compound & symmetry & method & result \\
\hline
chromium nitride (CrN) & P6_3mc & PBEsol+DMFT & electronic heat capacity coefficient γ 3.904 mJ/(mol K²) \\
Y6CO2N3 & C2/m & DFT (r2SCAN) & energy above hull 0.0 meV/atom; cohesive energy 6.57 eV/atom; states at Fermi level 0.13 per eV per atom; unenhanced Sommerfeld coefficient 3.7 mJ/(mol K²); density 5.84 g/cm³ \\